First-principles data

compound, space group, system, functional, remark, result
Ba2RuF8, C2/m, "(20-1) surface, ending in F over F and Ba, from the bulk band edges", r²SCAN, -, surface IP 6.8 eV
CaRh4Ga2Si, #166, -, r²SCAN, -, real dielectric function ε1(633 nm) 1.1; imaginary part of the relative permittivity at 633 nm 18
MgSiAsP, #24, Mg vacancy, HSE06, further charges may be stable, (2+/+) charge transition level above the VBM 0.17 eV; (2+/+) charge transition level below the CBM 1.72 eV; (+/0) charge transition level above the VBM 0.32 eV; (+/0) charge transition level below the CBM 1.57 eV
CsPbNiF6, #149, -, r²SCAN+U shifted to the HSE06 gap, -, calculated onset energy in excess of the band gap Eg 0.37 eV; absorption threshold for vertical transitions at α = 10 μm⁻¹ 2.76 eV; α_direct at λ = 589 nm 0.00 per μm; limiting efficiency of a 0.5-micrometre-thick solar cell based on the direct absorption spectrum 4.6 %
MnNpCl5, #15, -, r²SCAN+U+rVV10, -, minimum manganese–chlorine bond distance d_min 2.37 Å; minimum neptunium–chlorine bond distance d_min 2.73 Å
Mg3MoPd12, #123, -, r²SCAN, -, ε2^inter(3 eV) 15; ε2^inter(5 eV) 5.3
Mn6NiBi2, #189, -, PBEsol, -, cell volume per atom 16 Å^3/atom
Sr4AsS2Cl, I4/mmm, -, r²SCAN+rVV10, -, cell volume per atom 29 Å^3/atom
Fe6O7F5, C2, at 300 K, r²SCAN+U, -, median speed of heat-carrying phonons along the lowest-κ direction 2.0 km s⁻¹; median lifetime of heat-carrying phonons along the direction of lowest thermal conductivity 5.1 ps
Rb2TlBaBr5, #36, -, r²SCAN+rVV10, -, E above hull 87 meV atom⁻¹; energy of cohesion 3.38 eV/atom; calculated density 4.20 g/cm3; energy of formation including the spin-orbit interaction -1.842 eV/atom
Y2GeSe4, #227, -, HSE06, -, calculated band-gap energy 1.6 eV
SrTaF7, P21/m, W on Ta's site, r²SCAN with HSE06 band edges, "Its formation energy is below zero at every Fermi level, so either the crystal takes up this defect in bulk, or a competing phase that would limit it isn't listed", number of unpaired electrons (q = +1) 0.00; number of unpaired electrons (q = 0) 1; number of unpaired electrons (q = -1) 2